First-principles data

- amorphous Ti62Bi17Te21 oxide: r2SCAN+rVV10 (remark: a learned potential made the glass; this method failed its lab check; its conductivities tend to be low) Allen-Feldman thermal conductivity at 100 K 0.370 W m-1 K-1, Allen-Feldman thermal conductivity at 150 K 0.525 W m-1 K-1, Allen-Feldman thermal conductivity at 200 K 0.639 W m-1 K-1, Allen-Feldman thermal conductivity at 250 K 0.722 W m-1 K-1, Allen-Feldman thermal conductivity at 400 K 0.858 W m-1 K-1, Allen-Feldman thermal conductivity at 500 K 0.902 W m-1 K-1
- a-Si0.84Na0.16O1.76: r2SCAN+rVV10 (remark: a learned potential made the glass; this method failed its lab check; its conductivities tend to be low) Allen-Feldman thermal conductivity at 100 K 0.464 W m-1 K-1, Allen-Feldman thermal conductivity at 150 K 0.638 W m-1 K-1, Allen-Feldman thermal conductivity at 200 K 0.758 W m-1 K-1, Allen-Feldman thermal conductivity at 250 K 0.844 W m-1 K-1, Allen-Feldman thermal conductivity at 400 K 0.997 W m-1 K-1, Allen-Feldman thermal conductivity at 500 K 1.05 W m-1 K-1
- amorphous Sb22Ge21As19Se38: r2SCAN+rVV10 (remark: a learned potential made the glass; this method failed its lab check; its conductivities tend to be low) Allen-Feldman thermal conductivity at 100 K 0.146 W m-1 K-1, Allen-Feldman thermal conductivity at 150 K 0.154 W m-1 K-1, Allen-Feldman thermal conductivity at 200 K 0.158 W m-1 K-1, Allen-Feldman thermal conductivity at 250 K 0.159 W m-1 K-1, Allen-Feldman thermal conductivity at 400 K 0.161 W m-1 K-1, Allen-Feldman thermal conductivity at 500 K 0.162 W m-1 K-1
- a-Sn0.58Zn0.42O1.58: r2SCAN+rVV10 (remark: a learned potential made the glass; this method failed its lab check; its conductivities tend to be low) Allen-Feldman thermal conductivity at 100 K 0.463 W m-1 K-1, Allen-Feldman thermal conductivity at 150 K 0.612 W m-1 K-1, Allen-Feldman thermal conductivity at 200 K 0.714 W m-1 K-1, Allen-Feldman thermal conductivity at 250 K 0.785 W m-1 K-1, Allen-Feldman thermal conductivity at 400 K 0.895 W m-1 K-1, Allen-Feldman thermal conductivity at 500 K 0.928 W m-1 K-1
- a-Si0.64Ge0.31P0.05O2.025: r2SCAN+rVV10 (remark: a learned potential made the glass; the cells have voids; this method failed its lab check; its conductivities tend to be low) Allen-Feldman thermal conductivity at 600 K 0.865 W m-1 K-1
- a-Ge0.35Sb0.32Te0.33: r2SCAN+rVV10 (remark: a learned potential made the glass; this method failed its lab check; its conductivities tend to be low) Allen-Feldman thermal conductivity at 100 K 0.154 W m-1 K-1, Allen-Feldman thermal conductivity at 150 K 0.160 W m-1 K-1, Allen-Feldman thermal conductivity at 200 K 0.163 W m-1 K-1, Allen-Feldman thermal conductivity at 250 K 0.164 W m-1 K-1, Allen-Feldman thermal conductivity at 400 K 0.166 W m-1 K-1, Allen-Feldman thermal conductivity at 500 K 0.166 W m-1 K-1
- a-In0.19Si0.17Se0.64: r2SCAN+rVV10 (remark: a learned potential made the glass; this method failed its lab check; its conductivities tend to be low) Allen-Feldman thermal conductivity at 600 K 0.165 W m-1 K-1
- amorphous Si82Na12Ca6 oxide: r2SCAN+rVV10 (remark: a learned potential made the glass; this method failed its lab check; its conductivities tend to be low) Allen-Feldman thermal conductivity at 600 K 1.04 W m-1 K-1
- a-Si0.3Ga0.26Zn0.25W0.19O1.81: r2SCAN+rVV10 (remark: a learned potential made the glass; this method failed its lab check; its conductivities tend to be low) Allen-Feldman thermal conductivity at 100 K 0.333 W m-1 K-1, Allen-Feldman thermal conductivity at 150 K 0.425 W m-1 K-1, Allen-Feldman thermal conductivity at 200 K 0.484 W m-1 K-1, Allen-Feldman thermal conductivity at 250 K 0.525 W m-1 K-1, Allen-Feldman thermal conductivity at 400 K 0.599 W m-1 K-1, Allen-Feldman thermal conductivity at 500 K 0.625 W m-1 K-1
- amorphous Nb11Te89 oxide: r2SCAN+rVV10 (remark: a learned potential made the glass; this method failed its lab check; its conductivities tend to be low) Allen-Feldman thermal conductivity at 100 K 0.304 W m-1 K-1, Allen-Feldman thermal conductivity at 150 K 0.391 W m-1 K-1, Allen-Feldman thermal conductivity at 200 K 0.453 W m-1 K-1, Allen-Feldman thermal conductivity at 250 K 0.497 W m-1 K-1, Allen-Feldman thermal conductivity at 400 K 0.571 W m-1 K-1, Allen-Feldman thermal conductivity at 500 K 0.595 W m-1 K-1
- a-Bi0.61Al0.32Ta0.07O1.57: r2SCAN+rVV10 (remark: a learned potential made the glass; this method failed its lab check; its conductivities tend to be low) Allen-Feldman thermal conductivity at 600 K 0.636 W m-1 K-1
- a-AlHfSiZrOxNy (Al:Hf:Si:Zr = 48:42:5:5, O:N = 67:33): r2SCAN+rVV10 (remark: a learned potential made the glass; this method failed its lab check; its conductivities tend to be low) Allen-Feldman thermal conductivity at 600 K 1.00 W m-1 K-1
- a-HfAlOxNy (Hf:Al = 73:27, O:N = 83:17): r2SCAN+rVV10 (remark: a learned potential made the glass; this method failed its lab check; its conductivities tend to be low) Allen-Feldman thermal conductivity at 600 K 1.02 W m-1 K-1
- a-B0.65Al0.35O1.5: r2SCAN+rVV10 (remark: a learned potential made the glass; this method failed its lab check; its conductivities tend to be low) Allen-Feldman thermal conductivity at 600 K 0.938 W m-1 K-1
- a-SiZrOxNy (Si:Zr = 75:25, O:N = 41:59): r2SCAN+rVV10 (remark: a learned potential made the glass; this method failed its lab check; its conductivities tend to be low) Allen-Feldman thermal conductivity at 600 K 1.20 W m-1 K-1
- a-La0.59Nb0.41O1.91: r2SCAN+rVV10 (remark: a learned potential made the glass; this method failed its lab check; its conductivities tend to be low) Allen-Feldman thermal conductivity at 100 K 0.387 W m-1 K-1, Allen-Feldman thermal conductivity at 150 K 0.506 W m-1 K-1, Allen-Feldman thermal conductivity at 200 K 0.590 W m-1 K-1, Allen-Feldman thermal conductivity at 250 K 0.650 W m-1 K-1, Allen-Feldman thermal conductivity at 400 K 0.745 W m-1 K-1, Allen-Feldman thermal conductivity at 500 K 0.774 W m-1 K-1
- amorphous Si67C33 at 2.376 g/cm³: r2SCAN+rVV10 (remark: a learned potential made the glass; this method failed its lab check; its conductivities tend to be low) Allen-Feldman thermal conductivity at 100 K 0.418 W m-1 K-1, Allen-Feldman thermal conductivity at 150 K 0.604 W m-1 K-1, Allen-Feldman thermal conductivity at 200 K 0.719 W m-1 K-1, Allen-Feldman thermal conductivity at 250 K 0.792 W m-1 K-1, Allen-Feldman thermal conductivity at 400 K 0.894 W m-1 K-1, Allen-Feldman thermal conductivity at 500 K 0.922 W m-1 K-1
- amorphous Ta67Ba33 oxide: r2SCAN+rVV10 (remark: a learned potential made the glass; this method failed its lab check; its conductivities tend to be low) Allen-Feldman thermal conductivity at 600 K 0.576 W m-1 K-1
- amorphous Al69Zr16Ti10Hf5 oxide: r2SCAN+rVV10 (remark: a learned potential made the glass; this method failed its lab check; its conductivities tend to be low) Allen-Feldman thermal conductivity at 600 K 1.50 W m-1 K-1
- a-Ga0.18As0.06Te0.76: r2SCAN+rVV10 (remark: a learned potential made the glass; this method failed its lab check; its conductivities tend to be low) Allen-Feldman thermal conductivity at 600 K 0.130 W m-1 K-1
- a-Zn0.59Si0.21W0.2O1.61: r2SCAN+rVV10 (remark: a learned potential made the glass; this method failed its lab check; its conductivities tend to be low) Allen-Feldman thermal conductivity at 100 K 0.362 W m-1 K-1, Allen-Feldman thermal conductivity at 150 K 0.457 W m-1 K-1, Allen-Feldman thermal conductivity at 200 K 0.516 W m-1 K-1, Allen-Feldman thermal conductivity at 250 K 0.557 W m-1 K-1, Allen-Feldman thermal conductivity at 400 K 0.626 W m-1 K-1, Allen-Feldman thermal conductivity at 500 K 0.649 W m-1 K-1
- amorphous Al45Si25Ge19La11 oxide: r2SCAN+rVV10 (remark: a learned potential made the glass; this method failed its lab check; its conductivities tend to be low) Allen-Feldman thermal conductivity at 100 K 0.388 W m-1 K-1, Allen-Feldman thermal conductivity at 150 K 0.555 W m-1 K-1, Allen-Feldman thermal conductivity at 200 K 0.675 W m-1 K-1, Allen-Feldman thermal conductivity at 250 K 0.762 W m-1 K-1, Allen-Feldman thermal conductivity at 400 K 0.910 W m-1 K-1, Allen-Feldman thermal conductivity at 500 K 0.959 W m-1 K-1
- a-Ge0.19Te0.73Se0.08: r2SCAN+rVV10 (remark: a learned potential made the glass; this method failed its lab check; its conductivities tend to be low) Allen-Feldman thermal conductivity at 600 K 0.121 W m-1 K-1
- a-Si0.4Ge0.28W0.24Ti0.08O2.24: r2SCAN+rVV10 (remark: a learned potential made the glass; this method failed its lab check; its conductivities tend to be low) Allen-Feldman thermal conductivity at 100 K 0.311 W m-1 K-1, Allen-Feldman thermal conductivity at 150 K 0.399 W m-1 K-1, Allen-Feldman thermal conductivity at 200 K 0.456 W m-1 K-1, Allen-Feldman thermal conductivity at 250 K 0.496 W m-1 K-1, Allen-Feldman thermal conductivity at 400 K 0.570 W m-1 K-1, Allen-Feldman thermal conductivity at 500 K 0.597 W m-1 K-1
- a-La0.5Ti0.5O1.75: r2SCAN+rVV10 (remark: a learned potential made the glass; this method failed its lab check; its conductivities tend to be low) Allen-Feldman thermal conductivity at 100 K 0.406 W m-1 K-1, Allen-Feldman thermal conductivity at 150 K 0.555 W m-1 K-1, Allen-Feldman thermal conductivity at 200 K 0.664 W m-1 K-1, Allen-Feldman thermal conductivity at 250 K 0.742 W m-1 K-1, Allen-Feldman thermal conductivity at 400 K 0.867 W m-1 K-1, Allen-Feldman thermal conductivity at 500 K 0.905 W m-1 K-1
- a-Ti0.58Hf0.37Ge0.05O2: r2SCAN+rVV10 (remark: a learned potential made the glass; this method failed its lab check; its conductivities tend to be low) Allen-Feldman thermal conductivity at 100 K 0.417 W m-1 K-1, Allen-Feldman thermal conductivity at 150 K 0.610 W m-1 K-1, Allen-Feldman thermal conductivity at 200 K 0.757 W m-1 K-1, Allen-Feldman thermal conductivity at 250 K 0.865 W m-1 K-1, Allen-Feldman thermal conductivity at 400 K 1.05 W m-1 K-1, Allen-Feldman thermal conductivity at 500 K 1.10 W m-1 K-1
- amorphous In57Ga33Al10 oxide: r2SCAN+rVV10 (remark: a learned potential made the glass; this method failed its lab check; its conductivities tend to be low) Allen-Feldman thermal conductivity at 100 K 0.435 W m-1 K-1, Allen-Feldman thermal conductivity at 150 K 0.574 W m-1 K-1, Allen-Feldman thermal conductivity at 200 K 0.670 W m-1 K-1, Allen-Feldman thermal conductivity at 250 K 0.736 W m-1 K-1, Allen-Feldman thermal conductivity at 400 K 0.840 W m-1 K-1, Allen-Feldman thermal conductivity at 500 K 0.872 W m-1 K-1
- a-In0.81Ga0.19Ox: r2SCAN+rVV10 (remark: a learned potential made the glass; this method failed its lab check; its conductivities tend to be low) Allen-Feldman thermal conductivity at 600 K 0.906 W m-1 K-1
- a-Nb0.35Al0.07Te0.58O2.14: r2SCAN+rVV10 (remark: a learned potential made the glass; this method failed its lab check; its conductivities tend to be low) Allen-Feldman thermal conductivity at 600 K 0.688 W m-1 K-1